1. AlRuFeV (F-43m, no. 216): r2SCAN+SOC (remark: The undoped crystal's own electrons and holes change the coefficient by 10 μV/K or more up to 10²⁰ per cm³ at 300 K, up to 10²¹ at 600 K and up to 10²¹ at 900 K, and the second set's often at heavier doping and lower temperature too. Those values, of which some even have their sign reversed, hang on the overlap, and on giving electrons and holes the same relaxation time. HSE06 gives these bands a gap of 0.71 eV) undoped carriers of each sign (300 K) 1.7e+20 per cm³, undoped carriers of each sign (600 K) 2.3e+20 per cm³, undoped carriers of each sign (900 K) 3.3e+20 per cm³
2. Pd12IrFe3 (P4/mmm, no. 123): DFT-r2SCAN site moments (Ir) 1.04 μB